When Mo2RhCo (Pmmn) is calculated with DFT-r2SCAN, the cell volume V (8 atoms) is 109.2 Å³.
We ran DFT-r2SCAN on orthorhombic molybdenum silicide MoSi2 (#63) and found that its cell volume V (12 atoms) is 162.6 Å³.
We ran SCAN+rVV10 on orthorhombic hafnium lead oxide Hf3PbO8 (#71) and found that its cell volume V is 303.7 Å³, its number of formula units Z is 2 and its volume per atom is 12.65 Å³.
We ran rVV10 on C54-Si2Ti and found that its cell volume V is 342.7 Å³, its number of atoms in the cell is 24 and its volume per atom is 14.28 Å³.
When orthorhombic S3SeSn2 (#26) is calculated with PET-OMat-S+D3(BJ) (machine-learned potential), the cell volume V is 282.4 Å³ and the number of atoms in the cell is 12.
We ran MACE-MPA-0 (machine-learned potential) on monoclinic Ge2S5SiSn (#8) and found that its cell volume V is 403.9 Å³ and its number of formula units Z is 2.
When Al3SbSe4 (P21/m) is calculated with r²SCAN+rVV10, the cell volume V is 416.6 Å³ and the number of formula units Z is 2.
When monoclinic Mo4Se7Te (#8) is calculated with optB88-vdW, the cell volume V is 551.4 Å³, the number of formula units Z is 2 and the volume per atom is 22.97 Å³.
We ran LAK on Na2SnWO6 (R-3) and found that its cell volume V (hexagonal axes) is 352.6 Å³ and its number of atoms in the cell is 30.
When rhombohedral Cd3SeTe3Zn (#160) is calculated with r²SCAN+D3(BJ), the cell volume V (hexagonal axes, 24 atoms) is 750.3 Å³.
When trigonal lithium platinum aluminum silicide Li12Pt9Al26Si (#164) is calculated with BEEF-vdW, the cell volume V (48 atoms) is 694.6 Å³.
We ran DFT-HSE06 on AgTaS3 (Cmcm) and found that its cell volume V (Z = 4) is 373.6 Å³.
We ran DFT-PBEsol on CuAlBr4 (I-4) (remark: doubtful: it relaxed to a cell whose proportions differ from the given one's by over 8%) and found that its cell volume V is 344.1 Å³, its number of formula units Z is 2 and its volume per atom is 28.68 Å³.
We ran MACE-MPA-0 (machine-learned potential) on orthorhombic strontium zirconium oxide SrZrO3 (#74) and found that its cell volume V is 288.4 Å³ and its number of atoms in the cell is 20.
When cinnabar (HgS) is calculated with SevenNet-0+D3(BJ) (machine-learned potential), the cell volume V (6 atoms) is 143.9 Å³.
We ran r²SCAN+rVV10 on triclinic KRbS2SeSn (#2) and found that its cell volume V is 382.0 Å³, its number of formula units Z is 2 and its volume per atom is 31.83 Å³.
When Na2HgO2 (I4/mmm) is calculated with r²SCAN+rVV10, the cell volume V is 149.5 Å³, the number of atoms in the cell is 10 and the volume per atom is 14.95 Å³.
We ran DFT-r2SCAN on cubic beryllium aluminum selenide BeAl2Se4 (#227) and found that its cell volume V is 1096 Å³ and its number of atoms in the cell is 56.
We ran MS-PBEl on hexagonal intermetallic AgZr3 (#187) and found that its cell volume V is 87.30 Å³ and its number of atoms in the cell is 4.
When hexagonal niobium tin boride Nb2SnB (#194) is calculated with DFT-r2SCAN, the cell volume V is 131.4 Å³ and the number of atoms in the cell is 8.
We ran DFT-r2SCAN on Ba3Rh(CN)3 (P63/m) and found that its cell volume V is 432.8 Å³ and its number of formula units Z is 2.
We ran HSE12s on orthorhombic tantalum hafnium vanadium nitride TaHfV2N4 (#25) and found that its cell volume V (8 atoms) is 78.68 Å³.
When Ru2CoPtNi2 (P4mm) is calculated with DFT (LDA), the cell volume V (Z = 1) is 71.22 Å³.
We ran r²SCAN+D3(BJ) on MgPt5As (P4/mmm) and found that its cell volume V (Z = 1) is 109.4 Å³.